[DFT (r2SCAN)] SrBaSbO3N (Imm2): calculated E_g = 1.39 eV
[DFT (r2SCAN)] W2Ba3O9 (R-3m): r2SCAN electronic dielectric constant = 4.49
[PET-OMat-S+D3(BJ) (machine-learned potential)] AlGaO3 (R3m), +0.5% (0001) biaxial strain: mean atomic volume = 10.5 Å³/atom
[r2SCAN+rVV10] CaAl2Si2-type Cd2BaAs2: mean atomic volume = 27.3 Å³/atom
[rev-vdW-DF2] HfSiTe (P4/nmm): net magnetic moment μ = 0.00 Bohr magnetons per atom
[DFT (r2SCAN)] SmLiO2 (Pnma): energy relative to the most stable decomposition products = 11 meV per atom
[PBEsol+DMFT at 600 K with a fixed double counting, paramagnetic] AlIr4Fe3 (P-3m1), double counting: fixed, kelvin: 600: DMFT spectral gap in the paramagnetic state = 0.0 eV, largest long-lived local moment of the paramagnet along a single axis from dynamical mean-field theory = 2.7 Bohr magnetons, largest instantaneous local magnetic moment along one axis from DMFT = 2.89 Bohr magnetons
[DFT (PBE)] MoTa5N6 (P-31m), neutral Ta monovacancy (site 1 of 3), supercell of 36 atoms: DOS within ~0.4 eV of E_F = 0.315 states/eV per atom